r2SCAN predicts that Zn5AuNi6 in P2/m, no. 10 has a reflectivity for light of wavelength 450 nm of 44 %, a reflectivity for light of wavelength 550 nm of 56 %, a reflectivity for light of wavelength 633 nm of 61 % and a reflectivity for light of wavelength 650 nm of 62 %.
r2SCAN+U gives NiCaH3BP2O10 in C2/c, no. 15 (remark: has imaginary modes; without LO-TO splitting) a highest optical phonon frequency at Γ of 3688 1/cm.
r2SCAN predicts that VBa4N4 in P-1, no. 2 has an E above hull of 26 meV/atom, an E_coh per atom of 4.59 eV atom⁻¹ and a volumetric mass density of 5.31 g/cm3.
r2SCAN gives SnAu5Mg6 in Immm, no. 71 a (ρλ)_max (worst transport axis) of 13.9 ×10⁻¹⁶ Ω m².
r2SCAN gives ZnFe2MoN in P4/mmm, no. 123 a density of states at the Fermi level of 0.53 per eV per atom.
r2SCAN predicts that Ru3HfSc2 in P4/mmm, no. 123 has a Hf quadrupolar coupling constant C_Q (absolute value) of 80.0 MHz and a frequency of the uppermost Hf NQR line of 17.1 MHz.
r2SCAN gives La7Nb3W4O30 in P-1 an electron mass in a direction 31° away from the perpendicular to the b–c plane of 4.5 mₑ, an electron mass 9° off the [10−1] direction of 9.3 mₑ and an effective mass of electrons (3° from the normal to the a–c plane) of 23 mₑ.
r2SCAN+rVV10 predicts that a CuAu3(100)/tetragonal ZrO2(001) stack (remark: this method failed a lab check: work of separation) has a work of separation per unit area of 0.92 J m-2.
LDA (VWN) gives PbSn2GaIr4 in P-6m2, no. 187 (superlattice with 1/1 periodicity) an average DOS within approximately ±0.4 eV of the Fermi level of 0.495 states/eV per atom.
r2SCAN predicts that TiFeGdPbO6 in Pc, no. 7 has a volumetric mass density of 7.88 g/cm3, an energy relative to competing phases of 51 meV/atom and an E_coh per atom of 5.92 eV atom⁻¹.
rVV10 predicts that GeSbTe3 in R-3, no. 148 (remark: doubtful: differences from other cells or methods may come from unequal k-meshes, smearings or other settings) has a minimum optical phonon frequency ω_min at the Γ point (imaginary modes negative) of 33.69 1/cm.
r2SCAN gives SnCrAgSe4 in Imma, no. 74 an E above hull of 0.0 meV/atom, an E_coh per atom of 3.37 eV atom⁻¹, a volumetric mass density of 5.91 g/cm3 and a ΔH_f (incl. SOC) of -0.546 eV atom⁻¹. In experiments on SnCrAgSe4 (phase not stated), the density is 5.978 g/cm³ (calculated from X-ray cell).
r2SCAN predicts that ZnCu3La4 in Pmm2, no. 25 has an ε′(633 nm) of -11 and an ε_2 at 633 nm of 21.
r2SCAN gives Nb2Mn3Pt4 in C2/m an occupation n_4d per Nb atom of 4.3, an E_F-referenced center of mass of the occupied Nb 4d partial DOS of -2.83 eV, an occupation n_3d per Mn atom of 5.6, an E_F-referenced center of mass of the occupied Mn 3d partial DOS of -2.89 eV, an occupation n_5d per Pt atom of 8.9 and an E_F-referenced center of mass of the occupied Pt 5d partial DOS of -3.99 eV.
r2SCAN+SOC predicts that CdO in P3m1, no. 156 (remark: The undoped crystal's own electrons and holes change the coefficient by 10 μV/K or more up to 10¹⁹ per cm³ at 300 K, up to 10²⁰ at 600 K and up to 10²⁰ at 900 K, and the second set's often at heavier doping and lower temperature too. Those values, of which some even have their sign reversed, hang on the gap, and on giving electrons and holes the same relaxation time. r2SCAN usually makes a gap too narrow) has a S_a (undoped, 300 K) of -150 μV K⁻¹, a S_a (undoped, 600 K) of -105 μV K⁻¹, a S_a (undoped, 900 K) of -94 μV K⁻¹, an intrinsic Seebeck coefficient along the c axis at 300 K of -181 μV K⁻¹ and an intrinsic Seebeck coefficient along the c axis at 600 K of -137 μV K⁻¹.
r2SCAN gives ZnAlF5·2H2O in Imma, no. 74 a lattice vibrational free energy at 50 K of 139 meV/atom, a lattice vibrational free energy at 100 K of 138 meV/atom, a lattice vibrational free energy at 200 K of 130 meV/atom, a lattice vibrational free energy at 298 K of 116 meV/atom, a lattice vibrational free energy at 600 K of 41 meV/atom and a lattice vibrational free energy at 1000 K of -106 meV/atom.
r2SCAN predicts that CsCuF4 in I4/mcm has a hole effective mass in the ab plane of 20 mₑ and an effective mass of holes in the c direction of 10 mₑ.
r2SCAN with HSE06 band edges predicts that N on Se's site in defect chalcopyrite HgAl2Se4 in I-4 (in the growth that favours it most) (remark: further charges may be stable) has a formation energy at the VBM for charge state +1 of 3.10 eV, a formation energy at the VBM for charge state 0 of 2.88 eV and a formation energy at the VBM for charge state -1 of 3.78 eV.
HSE06+D3 predicts that MgBiAsBr2 in R3m, no. 160 has a calculated direct band gap of 1.76 eV, a calculated band gap including spin-orbit coupling of 1.24 eV, a volumetric mass density of 5.59 g/cm3 and an energy relative to competing phases of 99 meV/atom.
r2SCAN predicts that Sc5Si3 in P63/mcm, no. 193 has a per-axis rms displacement of Sc atoms from equilibrium at 0 K of 0.046 Å and a per-axis rms displacement of Si atoms from equilibrium at 0 K of 0.052 Å.
r2SCAN gives the ScSe2 (001) surface in C2/m, no. 12 a surface energy of 0.38 J m-2.
r2SCAN gives PdSrRaO2F2 in I4mm, no. 107 an unscreened Drude plasma frequency ħω_p of 1.66 eV, a minimum unscreened plasma energy over polarizations of 0.02 eV, a first (lowest) plasmon energy of 0.79 eV, an interband transition threshold of 1.18 eV, an extent of the optically clear region above the plasmon energy of 0.39 eV and a solar absorptivity of the opaque material of 83 %.
r2SCAN gives LuNaS2 in R-3m, no. 166 (at a temperature of 600 K) a median v_g of heat-carrying phonons along the direction of lowest κ of 1.8 km/s and a median lifetime of phonons carrying heat along the worst-conducting direction of 15 ps.
HSE06 gives huntite-type CeSc3B4O12 a calculated band-gap energy of 4.79 eV.